At the GFN1-xTB (tight binding) level, BeTe (F-43m) shows a volume of the conventional unit cell of 171.4 Å³, a number of atoms in the cell of 8 and a volume per atom of 21.42 Å³.
At the PET-OMAD-S (machine-learned potential) level, monoclinic NbTiWSi6 (P2) shows a cell volume V of 124.1 Å³ and a number of formula units Z of 1.
At the rVV10 level, triclinic C12H10Cl2HgN2O4 (P-1) shows a cell volume V (Z = 1) of 344.1 Å³.
According to r2SCAN+D3(BJ), monoclinic In2Ga2TeS5 (Cm) has a unit cell volume of 481.2 Å³, a number of formula units Z of 2 and a volume per atom of 24.06 Å³.
At the r2SCAN level, tetragonal Sr3AlO4F (I4/mcm) shows a conventional cell volume of 509.0 Å³ and a number of atoms in the cell of 36.
According to PBEsol, cubic dilithium oxide (Li2O) (Fm-3m) has a unit cell volume of 96.43 Å³ and a number of atoms in the cell of 12.
At the r2SCAN level, tetragonal Hf4Ni4Si7 (I4/mmm) shows a unit cell volume (Z = 4) of 832.2 Å³.
At the PBEsol level, tetragonal ordered CsCl0.2Br0.8 (I4/m) shows a cell volume V of 909.9 Å³ and a number of atoms in the cell of 20.
At the PBEsol level, SrNbNO2 (Ima2) shows a volume of the unit cell (20 atoms) of 263.9 Å³.
At the PBEsol level, TiAlO3 (R3c) shows a volume of the conventional unit cell (hexagonal axes) of 283.9 Å³, a number of atoms in the cell of 30 and a volume per atom of 9.464 Å³.
According to r2SCAN+rVV10, orthorhombic caesium metaborate (CsBO2) (Cmc21) has a volume of the conventional unit cell of 285.4 Å³ and a number of formula units Z of 4.
At the PBEsol level, trigonal CuIn2SnBi (P3m1) shows a unit cell volume (5 atoms) of 125.1 Å³.
According to optB86b-vdW, trigonal Rh2Al2Sn (P-3m1) has a volume of the conventional unit cell (5 atoms) of 84.31 Å³.
At the PBE level, orthorhombic TaCoIr4 (Amm2) shows a volume of the conventional unit cell (Z = 2) of 173.4 Å³.
At the PBEsol level, Cs2TeBr5Cl (I4mm) shows a conventional cell volume (Z = 2) of 632.0 Å³ and a volume per atom of 35.11 Å³.
According to MACE-MPA-0 (machine-learned potential), tetragonal La2TbAg (I4/mmm) has a unit-cell volume (Z = 4) of 493.6 Å³.